Simulation summary

Crystal & Symmetry & Functional & Result \\
\hline
B2 YAu & #221 & PBE & cell volume 46.79 Å³; number of atoms in the cell 2; volume per atom 23.40 Å³ \\
ordered Cs$_{0.5}$Rb$_{0.5}$MgSb$_{0.75}$As$_{0.25}$ & #107 & PET-OMAD-S (machine-learned potential) & unit-cell volume 792.8 Å³; number of atoms in the cell 24; volume per atom 33.03 Å³ \\